Computed values

## Mg₂In₃Sn (Fmmm, orthorhombic)
r2SCAN results
cohesion energy: 2.40 eV/atom
DOS at E_F: 0.34 per eV per atom
bare electronic specific heat coefficient γ: 4.86 mJ/(mol K²)
calculated density: 5.82 g/cm³
spin-orbit-corrected formation energy per atom: -0.087 eV/atom

## PtIn₈O₈ (Fm-3m, cubic)
r2SCAN results
lattice vibrational entropy at 50 K: 41 J/(mol K)
lattice vibrational entropy at 100 K: 133 J/(mol K)
lattice vibrational entropy at 200 K: 303 J/(mol K)
lattice vibrational entropy at 298 K: 435 J/(mol K)
lattice vibrational entropy at 600 K: 706 J/(mol K)
lattice vibrational entropy at 1000 K: 915 J/(mol K)